Calculated properties

Ca<sub>4</sub>ZrNb<sub>3</sub>N<sub>8</sub> [No. 166] by DFT (r2SCAN) → mean Bader basin volume V<sub>Bader</sub> of Ca 11.3 Å³, mean Bader basin volume V<sub>Bader</sub> of Zr 10.8 Å³, mean Bader basin volume V<sub>Bader</sub> of Nb 10.9 Å³, mean Bader basin volume V<sub>Bader</sub> of N 13.6 Å³
TlBa2InI6 [R3] by r²SCAN+rVV10 → EFG tensor eigenvalue V<sub>zz</sub> for Tl 2.08 ×10²¹ V/m², Tl quadrupolar asymmetry parameter η<sub>Q</sub> 0.00, EFG tensor eigenvalue V<sub>zz</sub> for In 0.65 ×10²¹ V/m², In quadrupolar asymmetry parameter η<sub>Q</sub> 0.00, In NQCC (absolute value) 12.1 MHz, highest zero-field quadrupole resonance frequency of the In nuclei 2.01 MHz
ordered Mg<sub>0.25</sub>Cd<sub>0.75</sub>O [No. 215], substitutional Al impurity at the Mg site by r²SCAN with HSE06 band edges (remark: Its formation energy is below zero at every Fermi level, so either the crystal takes up this defect in bulk, or a competing phase that would limit it isn't listed) → ε(+/0) − E<sub>v</sub> 1.80 eV, E<sub>c</sub> − ε(+/0) 0.03 eV
YNb<sub>6</sub>Sn<sub>6</sub> [No. 191], (0001) surface plane, top layer Sn, then 3 Nb by DFT (r2SCAN) → E<sub>vac</sub> − E<sub>F</sub> 4.85 eV
KPu<sub>2</sub>O<sub>7</sub> [No. 65] by DFT (r2SCAN) → formation energy from the elements -2.37 eV atom⁻¹
RbLi2AsI6 [R-3] by r²SCAN+rVV10 → electron effective mass m<sub>n</sub>* (density of states) 7.4 m_e, N<sub>C</sub> (300 K) 5.1e+20 cm⁻³, energy separation to the next conduction band 0.00 eV, hole effective mass m<sub>p</sub>* 3.2 m_e, hole DOS effective mass 9.8 m_e, effective density of states in the valence band at 300 K 7.7e+20 cm⁻³
Na<sub>3</sub>Cd<sub>2</sub>FeO<sub>6</sub> [No. 12] by r²SCAN+U → mean Bader basin volume V<sub>Bader</sub> of Na 8.1 Å³, mean Bader basin volume V<sub>Bader</sub> of Cd 14.5 Å³, mean Bader basin volume V<sub>Bader</sub> of Fe 6.6 Å³, mean Bader basin volume V<sub>Bader</sub> of O 13.9 Å³
ordered CdTe<sub>0.75</sub>Se<sub>0.25</sub> [No. 25], Te-on-Cd antisite defect, site at 0 0 0, multiplicity 1, Wyckoff letter a by hybrid DFT (HSE06) → ε(2+/+) − E<sub>v</sub> 0.21 eV, E<sub>c</sub> − ε(2+/+) 1.18 eV, ε(+/0) − E<sub>v</sub> 0.52 eV, E<sub>c</sub> − ε(+/0) 0.87 eV
Ca<sub>4</sub>S<sub>3</sub> [No. 221] by rev-vdW-DF2 → V/N 25.6 A^3/atom
Bi<sub>2</sub>O<sub>3</sub> [No. 164] by DFT (r2SCAN) → formation energy from the elements -1.18 eV atom⁻¹; vs experimental value: Bi2O3 (P21/c): formation enthalpy -573.9 kJ/mol
ScIn3Te6 [R3] by WC → calculated energy gap 0.00 eV
AsSe<sub>2</sub> [No. 5], free holes by r²SCAN with spin–orbit coupling → thermopower S with 1e+18 carriers/cm³ at 900 K 664 uV/K, thermopower S with 1e+19 carriers/cm³ at 900 K 474 uV/K, thermopower S with 1e+20 carriers/cm³ at 900 K 280 uV/K, thermopower S with 1e+21 carriers/cm³ at 900 K 109 uV/K
Pbcn BiVO4(010) on F-43m GaP(110) by r²SCAN+rVV10 → W<sub>sep</sub> 0.56 J/m2, shortest interfacial contact distance 1.92 Å, interface dipole potential step ΔV -0.23 eV
stack of two Ti<sub>2</sub>PS<sub>2</sub> monolayers by r²SCAN+rVV10 (remark: this method failed a lab check: work of separation) → work of separation W<sub>sep</sub> 0.371 J/m2
Ni<sub>2</sub>AlO<sub>4</sub> [No. 227], (111) surface plane, top layer half a layer of Ni, then Al by DFT (r2SCAN) → E<sub>vac</sub> − E<sub>F</sub> 4.50 eV
Mg3AgIn12 [P4/mmm] by DFT (r2SCAN) → bulk elastic modulus 47 GPa